{"formula": "Ba3YB9O18", "sg": "P6_3/m", "xc": "DFT-r2SCAN", "O 2p electron count per atom (filled states)": 5.0, "O 2p-band center vs. VBM (occupied states) [eV]": -2.70}
{"formula": "NaPrTe2", "sg": "Fd-3m", "xc": "r2SCAN+rVV10", "Pr 5d electron count per atom (filled states)": 1.9, "Te 5s electron count per atom (filled states)": 1.7, "Te 5s-band center vs. VBM (occupied states) [eV]": -10.01, "Te 5p electron count per atom (filled states)": 4.8, "Te 5p-band center vs. VBM (occupied states) [eV]": -1.58}
{"formula": "Ti8Al4CO3", "sg": "P-3m1", "xc": "DFT-r2SCAN", "O 2p electron count per atom (filled states)": 4.9, "DOS-weighted average of E − E_F over occupied O 2p states [eV]": -7.44}
{"formula": "Ag2HgO2", "sg": "P43212", "xc": "DFT-r2SCAN", "Ag 4d electron count per atom (filled states)": 9.7, "Ag 4d-band center vs. VBM (occupied states) [eV]": -3.27, "Hg 5d electron count per atom (filled states)": 9.7, "Hg 5d-band center vs. VBM (occupied states) [eV]": -6.19, "O 2p electron count per atom (filled states)": 5.1, "O 2p-band center vs. VBM (occupied states) [eV]": -3.35}
{"formula": "Y3MgCu2", "sg": "P4/mmm", "xc": "DFT-r2SCAN", "Y 4d electron count per atom (filled states)": 2.3, "DOS-weighted average of E − E_F over occupied Y 4d states [eV]": -1.71, "Cu 3d electron count per atom (filled states)": 9.7, "DOS-weighted average of E − E_F over occupied Cu 3d states [eV]": -3.16}
{"formula": "C6H4F2O", "sg": "P212121", "xc": "r2SCAN+rVV10", "C 2p electron count per atom (filled states)": 2.6, "C 2p-band center vs. VBM (occupied states) [eV]": -4.88, "H 1s electron count per atom (filled states)": 0.6, "H 1s-band center vs. VBM (occupied states) [eV]": -6.03, "O 2p electron count per atom (filled states)": 4.7, "O 2p-band center vs. VBM (occupied states) [eV]": -5.37}
{"formula": "V2RuGa", "sg": "F-43m", "xc": "DFT-r2SCAN", "V 3d electron count per atom (filled states)": 3.9, "DOS-weighted average of E − E_F over occupied V 3d states [eV]": -2.00, "Ru 4d electron count per atom (filled states)": 7.4, "DOS-weighted average of E − E_F over occupied Ru 4d states [eV]": -2.84, "Ga 4s electron count per atom (filled states)": 1.2, "DOS-weighted average of E − E_F over occupied Ga 4s states [eV]": -7.63}
{"formula": "C16H16F3NO4", "sg": "P-1", "xc": "r2SCAN+rVV10", "C 2p electron count per atom (filled states)": 2.6, "C 2p-band center vs. VBM (occupied states) [eV]": -5.92, "H 1s electron count per atom (filled states)": 0.7, "H 1s-band center vs. VBM (occupied states) [eV]": -5.99, "O 2p electron count per atom (filled states)": 4.4, "O 2p-band center vs. VBM (occupied states) [eV]": -4.62}
{"formula": "RuSbTe", "sg": "Pmn2_1", "xc": "DFT-r2SCAN", "Te 5s electron count per atom (filled states)": 1.7, "DOS-weighted average of E − E_F over occupied Te 5s states [eV]": -11.94, "Te 5p electron count per atom (filled states)": 4.0, "DOS-weighted average of E − E_F over occupied Te 5p states [eV]": -3.78}
{"formula": "CsRb2CeI8", "sg": "P2/m", "xc": "r2SCAN+rVV10", "I 5p electron count per atom (filled states)": 5.3, "DOS-weighted average of E − E_F over occupied I 5p states [eV]": -1.95}
{"formula": "YNi2Zn", "sg": "P6_3/mmc", "xc": "DFT-r2SCAN", "Y 4d electron count per atom (filled states)": 2.3, "DOS-weighted average of E − E_F over occupied Y 4d states [eV]": -2.36, "Ni 3d electron count per atom (filled states)": 9.0, "DOS-weighted average of E − E_F over occupied Ni 3d states [eV]": -1.71, "Zn 3d electron count per atom (filled states)": 9.9, "DOS-weighted average of E − E_F over occupied Zn 3d states [eV]": -7.28}
{"formula": "Ca2Mg3Ag", "sg": "P6_3/mmc", "xc": "DFT-r2SCAN", "Ag 4d electron count per atom (filled states)": 9.9, "DOS-weighted average of E − E_F over occupied Ag 4d states [eV]": -4.88}
{"formula": "TaNbCSe2", "sg": "P3m1", "xc": "r2SCAN+rVV10", "Ta 5d electron count per atom (filled states)": 3.8, "Nb 4d electron count per atom (filled states)": 4.0, "C 2p electron count per atom (filled states)": 3.3, "DOS-weighted average of E − E_F over occupied C 2p states [eV]": -4.78, "Se 4p electron count per atom (filled states)": 4.3, "DOS-weighted average of E − E_F over occupied Se 4p states [eV]": -3.37}
{"formula": "TbPt2Sn", "sg": "P6_3/mmc", "xc": "DFT-r2SCAN", "Tb 5d electron count per atom (filled states)": 2.1, "DOS-weighted average of E − E_F over occupied Tb 5d states [eV]": -2.91, "Pt 5d electron count per atom (filled states)": 9.0, "DOS-weighted average of E − E_F over occupied Pt 5d states [eV]": -3.39, "Sn 5s electron count per atom (filled states)": 1.4, "DOS-weighted average of E − E_F over occupied Sn 5s states [eV]": -8.19}
{"formula": "LaCo2BP", "sg": "I4mm", "xc": "DFT-r2SCAN", "La 5d electron count per atom (filled states)": 2.2, "DOS-weighted average of E − E_F over occupied La 5d states [eV]": -3.04, "La 4f electron count per atom (filled states)": 0.2, "DOS-weighted average of E − E_F over occupied La 4f states [eV]": -2.05, "Co 3d electron count per atom (filled states)": 7.9, "DOS-weighted average of E − E_F over occupied Co 3d states [eV]": -2.42}
{"formula": "Sr2SbCl", "sg": "I4_1/amd", "xc": "r2SCAN+rVV10", "Sb 5s electron count per atom (filled states)": 1.8, "Sb 5s-band center vs. VBM (occupied states) [eV]": -8.08, "Sb 5p electron count per atom (filled states)": 5.0, "Sb 5p-band center vs. VBM (occupied states) [eV]": -1.15, "Cl 3p electron count per atom (filled states)": 5.8, "Cl 3p-band center vs. VBM (occupied states) [eV]": -5.42}